Formula, Symmetry, System, Functional, Remark, Result
tetragonal calcium tungstate, I4_1/a, point defect La_Ca, r2SCAN with HSE06 band edges, further charges may be stable, donor level (0/+) above E_v 4.46 eV; donor ionization energy (0/+) 1.23 eV
Ca4Ir8As7, P21/m, -, r2SCAN meta-GGA, -, density of states at the Fermi energy including spin-orbit interaction 0.41 per eV per atom